1. Li₂TaNbP₂Cl₂ (space group P6̄m2): DFT (PBEsol) unit cell volume 410.5 Å³, number of formula units Z 3, volume per atom 17.10 Å³
2. Ta₂TiCN₂ (space group Cm): DFT (PBE) unit cell volume (24 atoms) 274.2 Å³
3. ZnGaSe₂ (space group P3̄m1): r²SCAN+rVV10 cell volume (Z = 2) 179.0 Å³
4. Cu₂ZnGeS₃Te (space group Cm): GAM cell volume V 354.5 Å³, number of atoms in the cell 16
5. TiCrAlC (space group P-6m2): DFT (r2SCAN) volume of the unit cell 98.04 Å³, number of formula units Z 2, volume per atom 12.25 Å³
6. scandium tantalate (ScTaO₄) (space group Pnc2): PET-OMat-S (machine-learned potential) conventional cell volume (Z = 2) 143.6 Å³
7. Ba4MgSn (space group P4/mmm): DFT (r2SCAN) cell volume 294.7 Å³, number of atoms in the cell 6
8. barium disilicide (BaSi₂) (space group P4₃32): DFT (r2SCAN) conventional cell volume 306.1 Å³, number of atoms in the cell 12
9. Ta₂TiBi (space group Cmcm): DFT (PBEsol) unit cell volume (16 atoms) 309.8 Å³
10. La₂YScO₆ (space group P6̄m2): MACE-MPA-0 (machine-learned potential) volume of the conventional unit cell (Z = 1) 199.5 Å³, volume per atom 19.95 Å³
11. YSc₂Ga₃N₆ (space group Cm): DFT (PBEsol) unit-cell volume (Z = 2) 265.9 Å³
12. LaAg2InO4 (space group P-3m1): PET-OMAD-S+D3(BJ) (machine-learned potential) unit-cell volume 130.6 Å³, number of atoms in the cell 8
13. Ta₃Ni (space group Pm3̄n): MS-B86bl conventional cell volume 128.8 Å³, number of atoms in the cell 8
14. Bi2FeO6 (space group P321): r²SCAN+U+rVV10 cell volume 345.3 Å³, number of atoms in the cell 27
15. MgAl6As4Se4 (space group I-42m): r²SCAN+rVV10 volume of the unit cell (Z = 2) 714.3 Å³
16. Ba₅Ru₂O₉(O₂) (space group C2/c): DFT (r2SCAN) cell volume (Z = 4) 1116 Å³